DFT results

[r2SCAN] KNb4O5F in P4/mmm, No. 123: bulk resistivity times mean free path along the axis where the product is largest = 189 ×10⁻¹⁶ Ω m²
[r2SCAN] Mg2Pt4Si3 in Cmce, No. 64: bulk resistivity times mean free path along the axis where the product is largest = 19.1 ×10⁻¹⁶ Ω m²
[r2SCAN] Pd4PtAu in P4/mmm, No. 123: bulk resistivity times mean free path along the axis where the product is largest = 11.4 ×10⁻¹⁶ Ω m², spin polarization of the current = 12 %
[r2SCAN] Sc3IrZn8 in R3m: bulk resistivity times mean free path along the axis where the product is largest = 79.5 ×10⁻¹⁶ Ω m²
[r2SCAN] BaCu4Si2 in I4/mcm: bulk resistivity times mean free path along the axis where the product is largest = 17.0 ×10⁻¹⁶ Ω m²
[r2SCAN] Nb3V3Rh2 in R32, No. 155: bulk resistivity times mean free path along the axis where the product is largest = 14.9 ×10⁻¹⁶ Ω m²
[r2SCAN] BaY4Au5 in P4/mmm, No. 123: bulk resistivity times mean free path along the axis where the product is largest = 36.7 ×10⁻¹⁶ Ω m²
[r2SCAN] Na2Cd2F7 in Cmmm: bulk resistivity times mean free path along the axis where the product is largest = 61.5 ×10⁻¹⁶ Ω m², spin polarization of the current = -100 %